Within r²SCAN, Ga2Ca4As2S3 [R3m] is found to have a volume of the conventional unit cell (hexagonal axes, 33 atoms) of 765.6 Å³.
LiMgN [P4/nmm] was studied in rev-vdW-DF2, where its unit-cell volume (6 atoms) equals 56.22 Å³.
Within DFT-LDA, Si is found to have a cell volume V of 157.6 Å³, a number of atoms in the cell of 8 and a volume per atom of 19.71 Å³.
Pd6ZnAl [P4/mmm] was studied in GGA-PBEsol, where its cell volume (Z = 1) equals 113.9 Å³.
Within MACE-MPA-0 (machine-learned potential), Hg3Cd2Se5 [R3m] is found to have a unit cell volume (hexagonal axes, 30 atoms) of 924.1 Å³.
Within r2SCAN+SOC, YPtAg2 [I4/mmm] is found to have a volume of the conventional unit cell of 150.5 Å³ and a number of formula units Z of 2.
Within GGA-PBEsol, BaRa2PbF8 [P4/mmm] is found to have a cell volume (12 atoms) of 235.2 Å³.
Hf2InC [R3m] was studied in GGA-PBEsol, where its volume of the conventional unit cell (hexagonal axes, 12 atoms) equals 206.8 Å³ and its volume per atom equals 17.23 Å³.
AuCs2Sb [Cmcm] was studied in DFT-LDA, where its conventional cell volume equals 602.9 Å³ and its number of formula units Z equals 4.
Hf2ZrGe2 [P4/mbm] was studied in r²SCAN, where its unit-cell volume equals 189.9 Å³, its number of formula units Z equals 2 and its volume per atom equals 18.99 Å³.
senarmontite (Sb2O3) was studied in GGA-PBE, where its unit cell volume (80 atoms) equals 1550 Å³ and its volume per atom equals 19.37 Å³.
SiH3F [P21/c] was studied in r2SCAN+rVV10, where its unit-cell volume (20 atoms) equals 247.8 Å³.
Within r²SCAN, Al2Sr3Ge2 [Immm] is found to have a cell volume of 396.6 Å³ and a number of formula units Z of 2.
Pd2Ti4SiGe3 [Amm2] was studied in PET-OMAD-S (machine-learned potential), where its unit cell volume equals 303.3 Å³, its number of formula units Z equals 2 and its volume per atom equals 15.16 Å³.
Within r²SCAN, TiRb2F4Cl2 [C2/m] is found to have a unit cell volume of 381.6 Å³ and a number of formula units Z of 2.
Within PET-OMat-S (machine-learned potential), V3HfSi8 [Amm2] is found to have a unit cell volume of 333.6 Å³, a number of atoms in the cell of 24 and a volume per atom of 13.90 Å³.
AlFe7 [I4/mmm] was studied in r²SCAN, where its volume of the unit cell (Z = 2) equals 189.8 Å³ and its volume per atom equals 11.86 Å³.
Within r2SCANh, Na7Co2O6 [C2/c] is found to have a cell volume of 835.2 Å³, a number of atoms in the cell of 60 and a volume per atom of 13.92 Å³.
Within r²SCAN, TiNb2GaC3 [R3m] is found to have a unit-cell volume (hexagonal axes, Z = 3) of 255.8 Å³.
ScPd5Al2 [I4/mmm] was studied in r²SCAN, where its unit cell volume equals 238.9 Å³, its number of atoms in the cell equals 16 and its volume per atom equals 14.93 Å³.
WTa [P4/nmm] was studied in GGA-PBEsol, where its cell volume V equals 66.25 Å³, its number of atoms in the cell equals 4 and its volume per atom equals 16.56 Å³.
Within r2SCAN-L, CaLaIrRuSn2 [Pmm2] is found to have a unit-cell volume (Z = 1) of 146.1 Å³.
AuNaP [C2/m] was studied in r²SCAN, where its unit-cell volume equals 259.1 Å³ and its number of formula units Z equals 4.
Within r2SCAN+rVV10, K2B5C4N3 [Amm2] is found to have a cell volume (28 atoms) of 423.4 Å³.
Rb3TaO8 [I-42m] was studied in r²SCAN, where its cell volume V equals 402.5 Å³ and its number of formula units Z equals 2.
Pd3NaH [Pm-3m] was studied in r2SCAN+rVV10, where its unit cell volume equals 64.50 Å³ and its number of formula units Z equals 1.
Within PBE+U, Mn6CrBiO12 [Cm] is found to have a volume of the unit cell of 438.4 Å³ and a number of atoms in the cell of 40.
vacancy-ordered double perovskite SnRb2Br6 was studied in GGA-PBE, where its unit cell volume (Z = 4) equals 1331 Å³.
Within HSE, AlNi2Pt [I-4m2] is found to have a volume of the unit cell (8 atoms) of 101.5 Å³.
Pb4Rh4Ti3HfLi4 [P-43m] was studied in GGA-PBEsol, where its volume of the conventional unit cell equals 256.4 Å³ and its number of formula units Z equals 1.
Zn3Cu2Mg [Cmmm] was studied in HSE, where its cell volume V (12 atoms) equals 184.7 Å³.
Yb4Ge2O [I4/mmm] was studied in r²SCAN, where its volume of the conventional unit cell equals 312.8 Å³, its number of atoms in the cell equals 14 and its volume per atom equals 22.34 Å³.